Simulation summary

Q: What does HSE06 give for the (11-20) surface plane of LiVSe<sub>2</sub> in #160 (slab thickness = 10.1 Å)?
A: The calculated band-gap energy is 1.07 eV.

Task: estimate the HSE06+D3(BJ) result for Ta<sub>2</sub>Se in #129 (+1% (001) biaxial strain).
Answer: lowest q = 0 optical phonon frequency ν<sub>opt</sub> (minus sign if imaginary) 58.87 cm⁻¹

Task: estimate the r2SCAN result for MnP-type PdSn.
Answer: R at λ = 450 nm 59 %, R at λ = 550 nm 60 %, R at λ = 633 nm 62 % and R at λ = 650 nm 62 %

Q: What does r2SCAN give for Nb<sub>3</sub>VMn<sub>8</sub> in #1?
A: The bulk resistivity times mean free path along the axis where the product is largest is 45.8 ×10⁻¹⁶ Ω m².

Task: estimate the r2SCAN+rVV10 result for a neutral copper vacancy defect (site 1 of 3) in Cu<sub>2</sub>InAlO<sub>4</sub> in #12 (calculated in a cell of 32 atoms).
Answer: net magnetic moment of the simulation cell (spin only) 1 Bohr magnetons and largest atomic spin magnetic moment 0.173 Bohr magnetons

Task: estimate the r2SCAN+U and HSE06 result for CoTi<sub>2</sub>O<sub>5</sub> (cobalt dititanate) in #15.
Answer: centre of the most intense infrared absorption band 251 cm⁻¹, integrated IR intensity (strongest peak) 1573 km/mol, combined IR intensity of all vibrational modes 12223 km/mol and maximum polar LO phonon wavenumber 882 cm⁻¹

Task: estimate the r2SCAN result for Ca2ZnF6 in P21/c.
Answer: shear modulus 24.0 GPa, Young's modulus of elasticity 59.4 GPa, Poisson ratio 0.24, volumetric mass density 3.48 g/cm³, modulus of hydrostatic compression 31.8 GPa and universal elastic anisotropy index 1.7

Q: What does r2SCAN+U+rVV10 give for hexagonal perovskite cesium trichlorocuprate(II) in #178?
A: The magnitude of C<sub>Q</sub>(Cu) is 85.6 MHz and the highest ν<sub>NQR</sub>(Cu) is 42.8 MHz.